Simulation summary

Q: What does r²SCAN+rVV10 give for rhombohedral K3Ba2Bi5O15 (R-3m)?
A: The shear modulus is 80 GPa and the E-modulus is 198 GPa.

Task: estimate the r²SCAN result for NiPt2In4 (R-3m).
Answer: shear modulus 21.4 GPa, E-modulus 60.0 GPa, Poisson's ratio ν 0.40, calculated density 10.6 g/cc, bulk modulus −V(∂P/∂V) 104 GPa and universal elastic anisotropy index 1.9